DFT results

| Compound | Symmetry | Case | Theory | Remark | Average electron effective mass [m₀] | experimental value |
|---|---|---|---|---|---|---|
| tetragonal ordered Ga0.5In0.5N | P-4m2, no. 115 | - | WC | doubtful: the gap is so narrow that the bands may be inverted | 0.04 | - |
| cubic K3Bi | Fm-3m | on the lattice of K3Sb | DFT (PBEsol) | - | 0.07 | - |
| monoclinic ordered Sn0.5Ge0.5S0.25Se0.75 | Pm, no. 6 | - | optB88-vdW | - | 0.30 | - |
| sinoite (Si2N2O) | - | - | DFT-LDA | - | 0.48 | - |
| tetragonal sodium lanthanum tin oxide (NaLaSn2O6) | P4/mmm, no. 123 | - | DFT (r2SCAN) | - | 0.25 | - |
| tetragonal InAl2P2As | I-4m2, no. 119 | - | DFT-LDA | doubtful | 0.33 | - |
| cubic zinc telluride (ZnTe) | F-43m, no. 216 | - | DFT (PBEsol) | - | 0.09 | electron mass 0.12 m_e (cubic (Td), single crystal) |
| tetragonal Ti2PdPtGeSi | P-4m2, no. 115 | 2/2 SL | revTPSS | doubtful | 1.09 | - |
| cubic AlSb | - | +2% equibiaxial strain in (111) | r2SCAN+SOC | - | 0.17 | unstrained AlSb (zincblende, F-43m): electron mass 0.29 m_e (conductivity) |
| monoclinic barium titanium oxide (BaTi2O5) | C2/m, no. 12 | -3% equibiaxial strain in (001) | DFT (PBE) | - | 0.80 | - |
| rock-salt NaCl | - | - | WC | - | 0.39 | - |
| cubic Ca3PH3 | Pm-3m, no. 221 | keeping the Ca3PF3 lattice | DFT (PBE) | - | 0.67 | - |
| Ga2AlPAs2 | P3m1 | - | DFT (PBEsol) | - | 0.06 | - |
| rhombohedral PbGe4STe4 | R3m, no. 160 | - | DFT (PBE) | - | 0.23 | - |
| rhombohedral indium aluminum oxide (InAlO3) | R3m, no. 160 | +2.4% equibiaxial strain in (0001) | PW91 | - | 0.23 | - |
| cubic perovskite CsHgF3 | Pm-3m, no. 221 | under 5 GPa pressure | DFT (PBE) | - | 0.34 | - |